Calculated properties

the Ta-Ag-Al compound TaAgAl in Imma was studied in GAM, where its volume of the conventional unit cell (Z = 4) equals 199.5 Å³ and its volume per atom equals 16.62 Å³. Within MACE-MPA-0 (machine-learned potential), delafossite ScAgO2 in R-3m is found to have a volume of the unit cell (hexagonal axes) of 171.8 Å³, a number of atoms in the cell of 12 and a volume per atom of 14.32 Å³. Within DFT (PBEsol), Na2Al2S3Te in C2 is found to have a conventional cell volume of 393.2 Å³ and a number of formula units Z of 2. Within GFN1-xTB (tight binding), the aluminum indium gallium nitride AlInGa4N6 in Cm is found to have a unit cell volume (Z = 2) of 322.9 Å³. Within SG4, hexagonal vanadium diboride is found to have a cell volume of 23.01 Å³ and a number of formula units Z of 1. Within r²SCAN+D3(BJ), the barium zinc antimonide BaZn2Sb in P4mm is found to have a unit cell volume of 113.7 Å³ and a number of formula units Z of 1. the potassium tantalum niobium oxide K2TaNbO6 in Pm was studied in r2SCAN meta-GGA, where its conventional cell volume equals 128.5 Å³ and its number of formula units Z equals 1. Within r2SCAN meta-GGA, AgCd2GaSe4 in I-42m is found to have a cell volume (Z = 2) of 429.4 Å³ and a volume per atom of 26.84 Å³.